When BiBO3 [P2_1/c] is calculated with r²SCAN, the electron self-trapping energy is 0.66 eV, the depth of the self-trapped electron's level is 2.48 eV and the depth of the level of an electron self-trapped on Bi is 2.48 eV.
We ran r²SCAN on Tl2MoO6 (thallium molybdenum oxide) [C2/c] (remark: no self-trapped carrier was found) and found that its electron self-trapping energy is 0.00 eV.